Computed values

## ScCo$_4$Al$_3$ (No. 123)
DFT (r2SCAN) results
resistivity–mean free path product along the worst axis: 42.4 ×10⁻¹⁶ Ω m²

## IrPtAl$_4$ (No. 12)
HISS results
theoretical E$_{gap}$: 0.00 eV

## LaNiO$_3$ (No. 140)
hybrid DFT (HSE06) results
theoretical single-spin-channel band gap: 3.67 eV

## Ag$_3$Cu (No. 129), substitutional Au impurity at the Ag site (Au$_\text{Ag}$) (site 3 of 3), substitution level 1/24
optPBE-vdW results
density of states N(E) averaged over approximately E$_F$ ± 0.4 eV: 0.291 states/eV per atom

## Os on Si(110)
r2SCAN with HSE06 band edges results
E$_c$ − E$_F$ at the interface: 0.267 eV
E$_F$ − E$_v$ at the interface: 0.852 eV
experimental value: Os on Si: Schottky barrier for electrons 0.7 eV (300 K, n-type, highest reported value)

## Zn4Ga2TaSbN8 (Pm)
DFT (r2SCAN) results
calculated density: 6.85 g/cm³
E$_{coh}$ per atom: 4.17 eV atom⁻¹

## BaNb$_4$O$_{11}$ (No. 182)
DFT (r2SCAN) results
wavenumber of the most intense infrared band: 41 cm^-1
highest infrared intensity among the vibrational modes: 5752 km/mol
total infrared absorption intensity: 37453 km/mol
highest LO frequency of the IR-active modes: 854 cm^-1

## alpha-quartz SiO2 (P3221), Zr on Si's site next to a vacancy of Si
PBE0 results
remark: Zr_Si–v_Si can rearrange into a lower defect
trap level E$_t$ − E$_v$ (0/-1): 2.95 eV

## CsTiO2 (I-42d)
r2SCAN+U results
magnetic moment: 0.00 Bohr magnetons per atom

## C6H12MnN8O4 (P-1)
r2SCAN+rVV10 results
average on-site harmonic force constant for manganese: 159 N/m
average on-site harmonic force constant for carbon: 814 N/m
average on-site harmonic force constant for oxygen: 418 N/m
average on-site harmonic force constant for nitrogen: 718 N/m
average on-site harmonic force constant for hydrogen: 230 N/m

## (11$\bar{2}$0) In$_3$AlO$_6$ surface (No. 148), terminated by a half layer of O over O and 2 In, from the bulk band edges
DFT (r2SCAN) results
surface ionization potential (IP): 6.87 eV

## NH$_4$RbBr$_2$ (No. 141)
DFT (r2SCAN) results
ΔE(VB1–VB2): 0.00 eV

## (010) VPd$_5$ surface (No. 65), 5.7 Å thin film
DFT (r2SCAN) results
magnetic moment: 0.24 Bohr magnetons per atom

## CsAu (Pm-3m), at 2 GPa
DFT-PBEsol results
remark: doubtful
⟨ε$_∞$⟩: 7.196
direction-averaged n(0): 2.683

## BaNiSi3 (I4mm)
DFT (r2SCAN) results
wavelength of the reflectance dip: 610 nm
dip reflectivity R$_{dip}$: 46 %

## lithium yttrium tungstate (No. 13), conduction-band electrons
r2SCAN+SOC results
remark: The electrons are so heavy that they may hop rather than move in bands, which the calculation assumes
Seebeck coefficient at 300 K and a carrier concentration of 1e+18 cm⁻³: -723 μV K⁻¹
Seebeck coefficient at 300 K and a carrier concentration of 1e+19 cm⁻³: -525 μV K⁻¹
Seebeck coefficient at 300 K and a carrier concentration of 1e+20 cm⁻³: -329 μV K⁻¹
Seebeck coefficient at 300 K and a carrier concentration of 1e+21 cm⁻³: -148 μV K⁻¹

## TcIn$_{15}$Al$_{16}$Sb$_{31}$Se (No. 8)
r2SCAN+rVV10 results
formation energy: -0.18 eV atom⁻¹

## PbGe$_8$Si$_3$ (No. 156), [1$\bar{1}$00]–[11$\bar{2}$0] shear strain: +1.5%
DFT (r2SCAN) results
average nearest-neighbor distance: 2.442 Å
minimum first-shell distance around Si: 2.397 Å
maximum first-shell Si–neighbour separation r$_{max}$: 2.573 Å

## WPt2Cu (P4/mmm), +0.75% biaxial strain in the (100) plane
EAM (force field) results
atomic volume: 14.8 Å3/atom

## Pd$_6$CuNiZn$_4$ (No. 139)
WC results
density of states N(E) averaged over approximately E$_F$ ± 0.4 eV: 0.618 states/eV per atom

## CaAl2Si2-type BaCd$_2$As$_2$, antisite Cd on the As sublattice (Cd$_\text{As}$)
hybrid DFT (HSE06) results
remark: further charges may be stable
trap level E$_t$ − E$_v$ (0/-1): 0.87 eV
trap depth E$_c$ − E$_t$ (0/-1): 0.11 eV

## La$_2$MnCoSi$_6$ (No. 38)
RPA@r2SCAN results
formation energy: -0.50 eV atom⁻¹

## cubic Nb(110)/cubic ZrO$_2$(111)
r2SCAN+rVV10 results
d$_{min}$ (film–substrate): 2.19 Å
potential step due to the interface dipole: 0.66 eV

## Cu$_2$MgSe$_2$ (No. 166), conduction-band electrons
HSE06+SOC results
Seebeck coefficient at 900 K and a carrier concentration of 1e+18 cm⁻³: -366 μV K⁻¹
Seebeck coefficient at 900 K and a carrier concentration of 1e+19 cm⁻³: -182 μV K⁻¹
Seebeck coefficient at 900 K and a carrier concentration of 1e+20 cm⁻³: -63 μV K⁻¹

## (100) cadmium diarsenide surface (No. 98), terminated by a half layer of Cd over As, from the bulk band edges
hybrid DFT (HSE06) results
surface EA: 3.72 eV

## tin(II) chloride (No. 62), lattice fixed to that of SnBr$_2$
hybrid DFT (HSE06) results
theoretical minimum direct band gap: 3.710 eV
experimental value: unstrained SnCl2 (Pnma): band gap 3.9 eV

## magnesium hexafluoroarsenate (No. 2), at a temperature of 300 K
r2SCAN+rVV10 results
wavenumber below which modes carry 50% of the heat in a polycrystal with 100 nm grains: 55 cm^-1
wavenumber below which modes carry 90% of the heat in a polycrystal with 100 nm grains: 248 cm^-1

## (010) Cs$_2$BrCl$_5$ surface (No. 11)
DFT (r2SCAN) results
surface energy γ: 0.09 J/m²

## TiTa(PO$_4$)$_3$ (No. 161), at a temperature of 300 K
DFT (r2SCAN) results
third-order force as a percentage of the second-order force for classical thermal displacements: 13

## Mn3O(PO4)3 (P21/m)
r2SCAN+U results
intraband plasma frequency: 0.22 eV
Fermi velocity v$_F$ (rms): 0.60 ×10⁵ m/s
figure of merit ρ$_{0λ}$: 722 ×10⁻¹⁶ Ω m²
minimum unscreened plasma frequency: 0.12 eV
plasma frequency along the direction where it is highest: 0.31 eV
resistivity scaling figure of merit ρλ for the best axis: 384 ×10⁻¹⁶ Ω m²

## LaCoIn$_5$ (No. 123)
hybrid DFT (HSE06) results
min. optical phonon freq. at Γ (imag. as negative): 63.61 cm^-1

## Tl$_4$Y$_3$NpS$_8$ (No. 166)
r2SCAN+rVV10 results
hull distance: 4 meV atom⁻¹
E$_{coh}$ per atom: 4.92 eV atom⁻¹
calculated density: 6.27 g/cm³
formation enthalpy with spin-orbit coupling: -1.622 eV atom⁻¹